[r²SCAN] barium aluminum oxide (Ba₂Al₂O₅) (C2/m, monoclinic): cell volume (Z = 2) = 254.1 Å³, volume per atom = 14.12 Å³
[non-SCC DFTB (tight binding)] C1 Si1 (C2/m, monoclinic): cell volume (16 atoms) = 185.1 Å³
[GGA-PBE] intermetallic Nb₂MoRu₉ (P4/mmm, tetragonal): cell volume = 175.0 Å³, number of atoms in the cell = 12
[MACE-MPA-0 (machine-learned potential)] strontium calcium sulfide (SrCaS₂) (R3̄m, rhombohedral): cell volume (hexagonal axes) = 306.8 Å³, number of formula units Z = 3
[HSE06] intermetallic Ti₄IrZn₃ (P4/mmm, tetragonal): cell volume (8 atoms) = 120.9 Å³
[PBEsol+SOC] actinium oxide (Ac₂O₃) (P3̄m1, trigonal): cell volume = 88.87 Å³, number of atoms in the cell = 5
[r2SCAN+D3(BJ)] ordered Bi₂Te₀.₅Se₂.₅ (Cm, monoclinic): cell volume (20 atoms) = 607.3 Å³
[LAK] intermetallic TaW₃ (Cmmm, orthorhombic): cell volume = 133.8 Å³, number of formula units Z = 2